Calculated properties

We ran r2SCAN+U on monoclinic Li₃Ni₂RuO₆ (#12) and found that its energy above the convex hull is 0.0 meV per atom and its theoretical density is 5.14 g cm⁻³. When trigonal KLiHfF₆ (#163) is calculated with DFT-r2SCAN, the energy above the convex hull is 31 meV per atom, the energy of cohesion is 5.24 eV atom⁻¹, the theoretical density is 3.95 g cm⁻³ and the formation energy with SOC is -3.680 eV atom⁻¹. When monoclinic SrFe₂(PO₄)₂ (#14) is calculated with r2SCAN+U, the energy above the convex hull is 0.0 meV per atom and the theoretical density is 4.03 g cm⁻³. We ran DFT-r2SCAN on monoclinic Na₂LiCe₃S₆ (#12) and found that its energy above the convex hull is 19 meV per atom, its energy of cohesion is 4.85 eV atom⁻¹ and its theoretical density is 3.81 g cm⁻³. When Rb2CeUN4 (P2/m) is calculated with DFT-r2SCAN, the energy above the convex hull is 0.0 meV per atom, the energy of cohesion is 4.89 eV atom⁻¹, the theoretical density is 6.80 g cm⁻³ and the formation energy with SOC is -1.151 eV atom⁻¹. When orthorhombic LiCaP (#62) is calculated with DFT-r2SCAN, the energy above the convex hull is 0.0 meV per atom, the energy of cohesion is 3.55 eV atom⁻¹ and the theoretical density is 2.27 g cm⁻³. We ran r2SCAN+rVV10 on triclinic C₆H₁₈Cl₂N₂O₄ (#1) and found that its energy above the convex hull is 107 meV per atom, its energy of cohesion is 4.08 eV atom⁻¹ and its theoretical density is 1.49 g cm⁻³. When trigonal RaGaSnH (#156) is calculated with r2SCAN+rVV10, the energy above the convex hull is 0.0 meV per atom, the energy of cohesion is 3.20 eV atom⁻¹, the theoretical density is 6.83 g cm⁻³ and the formation energy with SOC is -0.574 eV atom⁻¹. When Ag6MgMo10O33 (P1) is calculated with r2SCAN+U, the energy above the convex hull is 50 meV per atom and the theoretical density is 5.24 g cm⁻³. We ran r2SCAN+rVV10 on hexagonal NaCaSb (#189) and found that its energy above the convex hull is 0.0 meV per atom, its energy of cohesion is 3.00 eV atom⁻¹, its theoretical density is 3.59 g cm⁻³ and its formation energy with SOC is -0.956 eV atom⁻¹. We ran r2SCAN+rVV10 on tetragonal CaPu₂Te₄ (#122) and found that its energy above the convex hull is 15 meV per atom, its energy of cohesion is 4.35 eV atom⁻¹, its theoretical density is 8.18 g cm⁻³ and its formation energy with SOC is -1.507 eV atom⁻¹. We ran r2SCAN+U+rVV10 on C4H8CoO7 (P-1) and found that its energy above the convex hull is 110 meV per atom and its theoretical density is 2.07 g cm⁻³. We ran DFT-r2SCAN on NaCaPS4 (P21/m) and found that its energy above the convex hull is 0.0 meV per atom, its energy of cohesion is 3.86 eV atom⁻¹ and its theoretical density is 2.28 g cm⁻³. When cubic LaCu₃Fe₄O₁₂ (#204) is calculated with r2SCAN+U, the energy above the convex hull is 0.0 meV per atom and the theoretical density is 6.04 g cm⁻³. We ran r2SCAN+rVV10 on rhombohedral Ga₂SnBr₆ (#146) and found that its energy above the convex hull is 4 meV per atom, its energy of cohesion is 2.88 eV atom⁻¹, its theoretical density is 4.20 g cm⁻³ and its formation energy with SOC is -0.826 eV atom⁻¹. When Zn3(BO3)(PO4) (Cm) is calculated with DFT-r2SCAN, the energy above the convex hull is 5 meV per atom, the energy of cohesion is 4.94 eV atom⁻¹ and the theoretical density is 4.42 g cm⁻³. In experiments on it, the density is 4.442 g/cm³ (monoclinic, calculated from X-ray cell).